Simulation summary

Formula; Symmetry; System; Theory; O adsorption energy (HSE06+D4) [eV]; S adsorption energy (HSE06+D4) [eV]; Oxygen adsorption energy minus sulfur adsorption energy using HSE06 with the D4 dispersion correction [eV]
chalcopyrite ZnSnAs2; I-42d; (110) surface; the study of adsorption in HSE06+D4 (starting from r²SCAN+rVV10's structures); 1.28; -0.03; 1.314